{"formula": "GaBPSb", "sg": "P3m1, No. 156", "xc": "GW (G0W0 from PBEsol)", "computed band-gap energy [eV]": 1.2}